DFT results

Bi1 Br3 [P-3] by PET-OMat-S+D3(BJ) (machine-learned potential) => cell volume 905.9 Å³, number of atoms in the cell 24, volume per atom 37.75 Å³
Ge1 Sc2 Se2 Te2 [Imm2] by DFT (PBE) => conventional cell volume (Z = 2) 373.4 Å³
MgNiPtO4 [Imma] by r2SCAN+U => unit-cell volume 310.0 Å³, number of formula units Z 4, volume per atom 11.07 Å³
Ga3 Hf2 Ir3 Mg3 Ti1 [Imm2] by DFT (PBEsol) => unit-cell volume (Z = 2) 374.0 Å³, volume per atom 15.58 Å³
W2MoC3 [Cm] by optPBE-vdW => cell volume V 127.4 Å³, number of formula units Z 2
NaC2O2 [P21/c] by r2SCAN+rVV10 => volume of the unit cell 236.0 Å³, number of formula units Z 4, volume per atom 11.80 Å³
Ge3 Ir2 Ni1 [R-3c] by r2SCAN meta-GGA => volume of the unit cell (hexagonal axes, 36 atoms) 560.2 Å³
Br1 C1 Cu1 O1 [Pmn21] by r2SCAN+D3(BJ)+SOC => volume of the unit cell 156.3 Å³, number of formula units Z 2, volume per atom 19.54 Å³